First-principles data

| crystal | symmetry | method | result |
|---|---|---|---|
| Ni₃SnIn₂ | #187 | r2SCAN meta-GGA | ρ_0λ along c 7.192 10⁻¹⁶ Ω m² |
| RbF₃ | #63 | r2SCAN+rVV10 | heat of formation -1.59 eV per atom |
| calcium monocarbide | #12 | r2SCAN meta-GGA | V/N 22.5 Å³/atom |
| magnesium diiodide | #166 | PBEsol+D3(BJ) | min. optical phonon freq. at Γ (imag. as negative) 70.67 cm^-1 |